Computed values

crystal, symmetry, method, result
AgV₃O₈, P3̄m1, DFT-r2SCAN, nearest-neighbour V–O distance 1.61 Å; nearest-neighbour Ag–O distance 2.54 Å
ZnGa₈Al₅, I4̄, DFT-r2SCAN, nearest-neighbour Ga–Al distance 2.59 Å; dNN(Ga–Ga) 2.63 Å; nearest-neighbour Zn–Ga distance 2.64 Å
Pd₄BiSb, C2/m, DFT-r2SCAN, nearest-neighbour Pd–Bi distance 2.77 Å; nearest-neighbour Pd–Sb distance 2.78 Å
Ba₄MgRh₂Cu, P6̄m2, r2SCAN+rVV10, nearest-neighbour Mg–Rh distance 2.57 Å; nearest-neighbour Rh–Cu distance 2.57 Å; nearest-neighbour Ba–Rh distance 3.25 Å; nearest-neighbour Ba–Mg distance 3.41 Å
Co₆GeSi, P4/mmm, DFT-r2SCAN, dNN(Co–Co) 2.40 Å; nearest-neighbour Co–Si distance 2.40 Å; nearest-neighbour Co–Ge distance 2.45 Å
Ni₃O₂(BO₃), P2/m, r2SCAN+U, nearest-neighbour B–O distance 1.37 Å; nearest-neighbour Ni–O distance 1.94 Å
As₂Se₂Cl, P1̄, r2SCAN+rVV10, nearest-neighbour As–Cl distance 2.23 Å; nearest-neighbour As–Se distance 2.37 Å
LaY2TaO7, Cmcm, DFT-r2SCAN, nearest-neighbour Ta–O distance 1.98 Å; nearest-neighbour Y–O distance 2.17 Å; nearest-neighbour La–O distance 2.40 Å
Y₂Rh₆BC, Fm3̄m, DFT-r2SCAN, nearest-neighbour Rh–C distance 2.06 Å; nearest-neighbour Rh–B distance 2.11 Å; nearest-neighbour Y–Rh distance 2.94 Å
La₃AuO, Pnma, r2SCAN+rVV10, nearest-neighbour La–O distance 2.59 Å; nearest-neighbour La–Au distance 3.06 Å
CePdAsO, P4/nmm, DFT-r2SCAN, nearest-neighbour Ce–O distance 2.37 Å; nearest-neighbour Pd–As distance 2.49 Å
YPa₂S₃, I4/mmm, DFT-r2SCAN, nearest-neighbour Y–S distance 2.71 Å; nearest-neighbour Pa–S distance 2.75 Å
K4LiPa3Te8, R-3m, r2SCAN+rVV10, nearest-neighbour Pa–Te distance 3.10 Å; nearest-neighbour Li–Te distance 3.12 Å; nearest-neighbour K–Te distance 3.46 Å
C₂₄H₃₆N₂NiO₈, P1, r2SCAN+rVV10, nearest-neighbour H–O distance 0.97 Å; nearest-neighbour H–C distance 1.08 Å; nearest-neighbour C–O distance 1.25 Å; dNN(C–C) 1.39 Å; nearest-neighbour N–C distance 1.47 Å; nearest-neighbour Ni–O distance 2.00 Å
C₁₅H₁₄N₄O, P2₁, r2SCAN+rVV10, nearest-neighbour C–H distance 1.08 Å; nearest-neighbour C–N distance 1.31 Å; dNN(C–C) 1.34 Å; nearest-neighbour C–O distance 1.36 Å; dNN(N–N) 1.36 Å
Sc2Mn12GaGe11, P-6m2, DFT-r2SCAN, nearest-neighbour Mn–Ge distance 2.50 Å; nearest-neighbour Mn–Ga distance 2.54 Å; dNN(Ge–Ge) 2.61 Å; nearest-neighbour Sc–Ge distance 2.75 Å